Computed values

We ran GAM on Ca2LaTaO6 in R-3, rhombohedral (on the lattice of Sr2LaTaO6) and found that its lowest optical phonon frequency at Γ (imaginary shown as negative) is 80.87 cm-1, its mean clamped-ion dielectric constant is 4.359, its zero-frequency electronic refractive index (directional average) is 2.088 and its birefringence (n_e − n_o) is -0.004. When VAs2O7 in P21 is calculated with r²SCAN+U, the mean combined spin moment of each V atom and the polarization it induces is 1 Bohr magnetons. We ran r²SCAN+rVV10 on K3Ac2PuS6 in C2/m, monoclinic and found that its calculated energy band gap is 1.04 eV. We ran r²SCAN+rVV10 on a-Se-Ge-Ga (35 at.% Ge and 7 at.% Ga, balance Se) (remark: a learned potential made the glass) and found that its specific mass is 4.54 g/cm3.